First-principles data

At the DFT-r2SCAN level, Ta$_{2}$Nb$_{5}$Pt [I4/mmm, #139] shows a Fermi-level DOS projected onto Ta 5d orbitals (per eV per Ta atom) of 0.45, a Fermi-level DOS projected onto Nb 4d orbitals (per eV per Nb atom) of 0.66 and a Fermi-level DOS projected onto Pt 5d orbitals (per eV per Pt atom) of 0.44.